When KLiBeF₄ [P6₃, hexagonal] is calculated with r²SCAN, the cell volume is 187.5 Å³ and the number of atoms in the cell is 14.
We ran r²SCAN+rVV10 on CaB₂F₈ [C2/m, monoclinic] and found that its cell volume (22 atoms) is 254.1 Å³.
When BiIrS [P213] is calculated with r²SCAN+D3, the cell volume (Z = 4) is 233.2 Å³.
We ran PET-OMat-S (machine-learned potential) on Au₂Sn₃Pb [P4₂/mcm, tetragonal] and found that its cell volume (12 atoms) is 323.5 Å³ and its volume per atom is 26.96 Å³.
We ran GGA-PBEsol on Cs₂MgFeH₆ [P-3m1, trigonal] and found that its cell volume is 159.2 Å³, its number of atoms in the cell is 10 and its volume per atom is 15.92 Å³.
We ran GGA-PBE on Mn2Ni2GeAs [P-4m2] and found that its cell volume (Z = 1) is 87.78 Å³.
We ran GGA-PBEsol on Re2Ir3Zn [P4/mmm] and found that its cell volume is 84.42 Å³ and its number of atoms in the cell is 6.
We ran r²SCAN on awaruite (FeNi₃) and found that its cell volume (Z = 1) is 43.39 Å³.
When α-quartz SiO2 [P3221] is calculated with DFT-LDA, the cell volume is 110.9 Å³, the number of atoms in the cell is 9 and the volume per atom is 12.32 Å³.
We ran GGA-PBEsol on CaB6 [Pm-3m] and found that its cell volume is 70.42 Å³ and its number of atoms in the cell is 7.
When Ge₄SSe₂Te [P4/mmm, tetragonal] is calculated with r²SCAN, the cell volume is 182.0 Å³ and the number of formula units Z is 1.
When Zr₃Re₅Os [R-3, rhombohedral] is calculated with r²SCAN, the cell volume (hexagonal axes) is 1862 Å³ and the number of atoms in the cell is 108.
When forsterite (Mg2SiO4) [Pnma] is calculated with PBE+D3, the cell volume is 297.5 Å³, the number of formula units Z is 4 and the volume per atom is 10.62 Å³.
We ran r²SCAN on Pt₇CuGe₂ [I4/mmm, tetragonal] and found that its cell volume (20 atoms) is 315.4 Å³.
We ran HSEsol on tetragonal lead titanate and found that its cell volume (Z = 1) is 63.30 Å³.
We ran vdW-DF3-opt1 on SnGeSe₃ [R-3, rhombohedral] and found that its cell volume (hexagonal axes, 30 atoms) is 747.4 Å³.
We ran r²SCAN on Zr₄Mn₃Rh [P4/mmm, tetragonal] and found that its cell volume (Z = 1) is 146.8 Å³.
When inverse Heusler Mn₂RuSn [F-43m, cubic] is calculated with r²SCAN, the cell volume (16 atoms) is 251.3 Å³ and the volume per atom is 15.71 Å³.
We ran PET-OMat-S (machine-learned potential) on CuAl₃ [Cmmm, orthorhombic] and found that its cell volume is 119.8 Å³ and its number of formula units Z is 2.
We ran r²SCAN+rVV10 on LiCuIn₂Te₄ [I-4, tetragonal] and found that its cell volume is 497.3 Å³, its number of atoms in the cell is 16 and its volume per atom is 31.08 Å³.
We ran r²SCAN+rVV10 on ordered Hf₀.₂Ti₀.₈Se₂ [P-3m1, trigonal] and found that its cell volume is 340.3 Å³, its number of atoms in the cell is 15 and its volume per atom is 22.68 Å³.
We ran r²SCAN on Li₂ZnB₂ [R-3m, rhombohedral] and found that its cell volume (hexagonal axes) is 179.1 Å³ and its number of formula units Z is 3.
We ran r²SCAN on PtIn₄ [Pm-3m, cubic] and found that its cell volume (5 atoms) is 138.9 Å³.
We ran GGA-PBE on CaBaTi₂O₆ [P4/mmm, tetragonal] and found that its cell volume is 124.2 Å³ and its number of formula units Z is 1.
When CuO [Fm-3m] is calculated with SevenNet-l3i5 (machine-learned potential), the cell volume (8 atoms) is 76.06 Å³ and the volume per atom is 9.508 Å³.
When Ti2WO7 [C2/m] is calculated with r²SCAN, the cell volume (Z = 6) is 758.4 Å³.
We ran SevenNet-l3i5 (machine-learned potential) on yttrium monocarbide [Cmcm, orthorhombic] and found that its cell volume is 123.3 Å³ and its number of formula units Z is 4.
We ran r²SCAN+U on Y₂Cu₂O₅ [Pbam, orthorhombic] and found that its cell volume (Z = 2) is 201.2 Å³.
We ran SevenNet-0 (machine-learned potential) on BeCdZn2Se4 [R3m] and found that its cell volume (hexagonal axes, Z = 3) is 562.9 Å³.
When Mg₂AgInS₄ [Cm, monoclinic] is calculated with HSE, the cell volume (Z = 2) is 378.3 Å³ and the volume per atom is 23.64 Å³.
We ran PET-OMat-S (machine-learned potential) on Sc₂In₃Al₂N₇ [I4mm, tetragonal] and found that its cell volume is 322.0 Å³ and its number of formula units Z is 2.
We ran r²SCAN on TlLa2CuO6 [P21/c] and found that its cell volume is 269.2 Å³ and its number of atoms in the cell is 20.